ordered Al0.8Ga0.2N (Immm); DFT-r2SCAN; volume of the conventional unit cell: 169.4 Å³; number of atoms in the cell: 20
H6Rb2SiZn (P63mc); DFT-r2SCAN; volume of the conventional unit cell: 412.4 Å³; number of formula units Z: 2
HgLi2SeSnTe3 (Cm); DFT-PBEsol; volume of the conventional unit cell (16 atoms): 482.8 Å³; volume per atom: 30.17 Å³
LaNi4Ga2Al (R-3m); SevenNet-0 (machine-learned potential); volume of the conventional unit cell (hexagonal axes): 367.6 Å³; number of atoms in the cell: 24
B2MnO4 (I-42d); r²SCAN+U; volume of the conventional unit cell (28 atoms): 228.8 Å³
lead hafnium oxide (Ima2); DFT-HSE06; volume of the conventional unit cell (Z = 4): 300.7 Å³; volume per atom: 15.04 Å³
YCuC2 (Amm2); DFT-PBEsol; volume of the conventional unit cell (8 atoms): 97.48 Å³
LaHgHfAs3 (P21/m); r²SCAN+D3(BJ); volume of the conventional unit cell: 275.7 Å³; number of atoms in the cell: 12
AgFe2O4Rb (P6322); r²SCAN+U; volume of the conventional unit cell: 254.6 Å³; number of atoms in the cell: 16
IrSn4 (Ccce); DFT-PBEsol; volume of the conventional unit cell (20 atoms): 455.0 Å³; volume per atom: 22.75 Å³
ordered Na1.5Li0.5ZnS2 (Imm2); DFT-r2SCAN; volume of the conventional unit cell (20 atoms): 392.7 Å³
Al2LaO6Y (R32); DFT-PBEsol; volume of the conventional unit cell (hexagonal axes, Z = 3): 313.8 Å³
PtZnZr6 (Pm-3); SevenNet-0 (machine-learned potential); volume of the conventional unit cell (Z = 1): 164.1 Å³; volume per atom: 20.51 Å³
AgSbSn (I4mm); DFT-HSE06 (remark: doubtful: it relaxed to a cell whose proportions differ from the given one's by over 8%); volume of the conventional unit cell: 144.3 Å³; number of atoms in the cell: 6
C2K2Pd (P-3m1); DFT-r2SCAN; volume of the conventional unit cell: 118.8 Å³; number of atoms in the cell: 5; volume per atom: 23.76 Å³
indium monophosphide; TPSS; volume of the conventional unit cell (8 atoms): 210.7 Å³
La2C2SO (Cm); MACE-MPA-0+D3(BJ) (machine-learned potential); volume of the conventional unit cell: 244.4 Å³; number of formula units Z: 2
K9Mo5O24ReSr (P1); DFT-HSE06; volume of the conventional unit cell (Z = 1): 818.0 Å³; volume per atom: 20.45 Å³
Na2NiO4Pb (C2/c); r²SCAN+U; volume of the conventional unit cell: 1878 Å³; number of formula units Z: 20
HgZnS2 (R3m); PBEsol+D3(BJ); volume of the conventional unit cell (hexagonal axes): 259.2 Å³; number of formula units Z: 3
ordered Cd0.4Zn0.6S0.6Te0.4 (R3m); Stillinger-Weber (force field); volume of the conventional unit cell (hexagonal axes): 749.5 Å³; number of atoms in the cell: 30
Ta2W3 (R-3m); EAM (force field); volume of the conventional unit cell (hexagonal axes): 249.6 Å³; number of atoms in the cell: 15
AuCuGeLa2SnZn4 (Amm2); DFT-HSE06; volume of the conventional unit cell: 413.9 Å³; number of atoms in the cell: 20
F6Pb2Sn (P2/c); r²SCAN+rVV10; volume of the conventional unit cell: 590.8 Å³; number of atoms in the cell: 36